SrGa<sub>2</sub>S<sub>4</sub> [Cccm], mobile holes (h⁺) / HSE06 with spin–orbit coupling / Seebeck coefficient at 600 K and a carrier concentration of 1e+18 cm⁻³: 702 μV K⁻¹ / Seebeck coefficient at 600 K and a carrier concentration of 1e+19 cm⁻³: 504 μV K⁻¹ / Seebeck coefficient at 600 K and a carrier concentration of 1e+20 cm⁻³: 307 μV K⁻¹ / Seebeck coefficient at 600 K and a carrier concentration of 1e+21 cm⁻³: 120 μV K⁻¹
Cu<sub>3</sub>Sn [P6<sub>3</sub>/mmc], gold dissolved at low concentration / r2SCAN (remark: it replaces Sn) / solution energy at the solubility limit: 0.11 eV / solute relaxation volume: -4.1 Å³ per solute atom
Cs<sub>2</sub>UIBr<sub>5</sub> [I4mm] / HSE06 / max. abs. magnetic moment per U atom (within atomic spheres): 1.94 Bohr magnetons
Hf<sub>6</sub>MnSn<sub>2</sub> [P-62m] / r2SCAN / abs(m<sub>spin</sub>) on Mn (SOC): 2.61 Bohr magnetons / net μ<sub>spin</sub> (SOC): 2.65 μB per formula unit
ZrS3 [P21/m], +2.25% uniaxial strain along [100], other dimensions held / r²SCAN+D3(BJ) / total energy per atom referenced to zero strain: 3.191 meV per atom / applied uniaxial stress (σ > 0 for tension): 2.215 GPa
Dy3GaO6 [Cmc21], at 300 K / r2SCAN / median MFP of heat-carrying phonons: 71 nm / median group speed of heat-conducting phonon modes: 2.7 km/s / median relaxation time of heat-carrying phonons: 21 ps
MgNa<sub>2</sub>SnS<sub>4</sub> [I-4] / vdW-DF3-opt2 (remark: doubtful: it relaxed to a cell whose proportions differ from the given one's by over 8%) / heat of formation: -1.09 eV atom⁻¹
NiSeO<sub>4</sub> [Cmcm] / GW (G0W0 from r²SCAN) / calculated smallest direct band-gap energy E<sub>g</sub>,dir: 4.51 eV / calculated E<sub>g</sub> (with SOC): 4.48 eV / Z factor at the valence band edge: 0.69 / Z<sub>CBM</sub>: 0.79
Na2NpS3 [C2/m] / r2SCAN / effective mass of electrons: 13.00 m_0
La2Al7 [C2/m], (11-2) surface / r2SCAN (remark: perhaps lowered by a distortion) / surface energy σ: 0.89 J m-2
Y<sub>2</sub>AuAg<sub>3</sub> [P4mm] / PBEsol / electronic DOS in a window of about ±0.2 eV centered on the Fermi energy: 0.389 states/eV per atom
CsInSe [C2/m] / HSE06 / calculated direct band gap: 1.795 eV